Calculated properties

Q: What does PBEsol+DMFT give for orthorhombic Ta3VN3 (tantalum vanadium nitride) [Fmm2]?
A: The electronic heat capacity coefficient γ is 14.546 mJ/(mol K²).

Task: estimate the PBEsol+DMFT result for CrB [Cmcm] (+3.6% shear strain between [100] and [010]).
Answer: electronic heat capacity coefficient γ 4.088 mJ/(mol K²)